First-principles data

HP2-SiS2
functional: r²SCAN
εs: 6.1

intermetallic Hf2Zn (#139)
functional: r2SCAN+rVV10
magnetic moment: 0.00 μB per atom

Cu4ZnS3 (copper zinc sulfide) (#119), element: Cu, temperature: 600, vacancies: 0
functional: PET-MAD corrected by r2SCAN, by classical dynamics
logarithm of the copper tracer diffusion coefficient D* (or its upper limit) in the pristine crystal at 600 K: -5.55 log₁₀ of cm²/s
Arrhenius activation energy of copper diffusivity in the pristine bulk crystal from MD simulations using a DFT-corrected machine-learning potential: 0.31 eV

La2GaSi (lanthanum gallium silicide) (#38)
functional: r²SCAN
plasma energy: 2.66 eV
r.m.s. Fermi speed: 3.90 ×10⁵ m/s
ρ·λ: 29.8 ×10⁻¹⁶ Ω m²
minimum plasma frequency: 1.77 eV
plasma frequency along the direction where it is highest: 3.65 eV
ρλ product along the best axis: 16.6 ×10⁻¹⁶ Ω m²

intermetallic Rh3CuNi4 (#123), on the lattice of Rh3CuAl4
functional: r²SCAN
density of electronic states g(E) within roughly 0.2 eV on either side of the Fermi level: 1.089 states/eV per atom
spin polarization near EF: -78.04 %
maximum local spin moment: 1.090 μB

MgAl4As4Se (#160)
functional: r²SCAN
softest optical mode frequency at q = 0 (negative if unstable): 42.98 cm-1
one-third of the trace of the high-frequency dielectric tensor: 7.391
directionally averaged long-wavelength refractive index: 2.719
birefringence (ne − no): -0.063

Sc4Ti3O12 (scandium titanium oxide) (#1)
functional: r²SCAN
remark: signs depend on the cell's orientation
d11: -2.9 pC/N
d12: -6.4 pC/N
d13: 2.2 pC/N
d14: 0.9 pC/N
d15: 1.7 pC/N
d16: 11.4 pC/N

hexagonal Ce3Al
functional: r²SCAN
Young's modulus (Y): 57 GPa

TiSn2Se6 (titanium tin selenide) (#148)
functional: rVV10
C33: 38.58 GPa
C44: 4.69 GPa
VRH Poisson's ratio: 0.360

Gd2Mo2O7 (gadolinium molybdenum oxide) (#88)
functional: r2SCAN+U shifted to the HSE06 gap
n(0): 2.42
electronic contribution to the dielectric constant: 5.87
optical constant n at 589 nm: 2.33
static electronic birefringence: 0.008
589 nm birefringence: 0.030
E_onset (direct absorption, α = 1/μm): 1.41 eV

intermetallic La6Rh4Pd (#121)
functional: r²SCAN
position of the reflectivity dip: 440 nm
reflectance at the dip: 51 %

Er2GaTe (erbium gallium telluride) (#63)
functional: HSE06
phonon mean-free-path at a normalised accumulated thermal conductivity of 0.5 at 300 K (Peierls–Boltzmann equation, HSE06): 34.3 nm
four-phonon scattering fraction for heat-carrying phonons at 300 K (BTE, HSE06): 7.0 %

NdPdAs (P63/mmc), electrons
functional: r2SCAN + spin-orbit coupling
remark: The undoped crystal's own electrons and holes change the coefficient by 10 μV/K or more up to 10²¹ per cm³ at 300 K, up to 10²¹ at 600 K and up to 10²¹ at 900 K, and the second set's often at heavier doping and lower temperature too. Those values hang on the overlap, and on giving electrons and holes the same relaxation time. r2SCAN can close a real gap. In the DFT code and without spin-orbit coupling, HSE06 gives these bands no gap
Seebeck coefficient at 300 K and a carrier concentration of 1e+18 cm⁻³: -7 μV K⁻¹
Seebeck coefficient at 300 K and a carrier concentration of 1e+19 cm⁻³: -8 μV K⁻¹
Seebeck coefficient at 300 K and a carrier concentration of 1e+20 cm⁻³: -9 μV K⁻¹
Seebeck coefficient at 300 K and a carrier concentration of 1e+21 cm⁻³: -18 μV K⁻¹

zircon-type LuVO4 (#141)
functional: the Bethe-Salpeter equation for an X-ray absorption spectrum (on r2SCAN's bands)
BSE absorption cross-section at the first O K-edge peak: 2.00 Mb

CuPdTe4 (copper palladium telluride) (#10), (111) facet
functional: r2SCAN+rVV10
workfunction: 4.69 eV

Pt2Si (platinum silicide) (#139), isolated V impurity
functional: r²SCAN
remark: it replaces Si
ΔH_soln (at solute saturation): 0.89 eV
relaxation volume ΔV_rel: 4.0 Å³ per solute atom
magnetic moment m of the solute: 1.2 μB

intermetallic V3Sn (#63)
functional: r²SCAN
bare Drude plasma energy: 2.89 eV
lowest unscreened intraband plasma energy over electric-field directions: 2.60 eV
energy of the lowest plasmon mode: 18.98 eV
total solar absorptance of an opaque surface: 44 %
T_vis of a 10 nm film: 20 %
width of the energy range where the principal components of Re ε differ in sign: 0.00 eV

herzenbergite (SnS)
functional: r2SCAN+rVV10
Sn phonon band center: 94 cm-1
S phonon band center: 205 cm-1

Ni4CdP3 (nickel cadmium phosphide) (#44)
functional: r²SCAN
CIELAB lightness: 78
CIE a*: -2
colour coordinate b*: 5
C*ab: 5

LaTiPO (#129)
functional: r²SCAN
bulk elastic modulus: 89 GPa

MnFe8Pt3 (P2/m)
functional: HSE06
remark: not the ground state
calculated electronic band gap: 0.00 eV

film of Ge2Sb2Te5(0001) (P-3m1) on ZrO2(100) (Pca21)
functional: r2SCAN+rVV10 with HSE06 band edges
VBO (Ge2Sb2Te5 − ZrO2): 3.49 eV
CBO (Ge2Sb2Te5 − ZrO2): -1.68 eV

Ba3GaAlGe2 (barium gallium aluminum germanide) (#44)
functional: r²SCAN
Ba 5p orbital occupancy per atom: 6.0
barium 5p band centre (filled states only, Fermi level at zero): -13.99 eV
Ga 4s orbital occupancy per atom: 1.2
gallium 4s band centre (filled states only, Fermi level at zero): -6.43 eV
Ga 4p orbital occupancy per atom: 2.6
gallium 4p band centre (filled states only, Fermi level at zero): -2.46 eV

Sr2VO(PO4)2 (Cc), (10-1) surface, ending in 2 O over O, from the bulk band edges
functional: r2SCAN+U
surface IP: 5.93 eV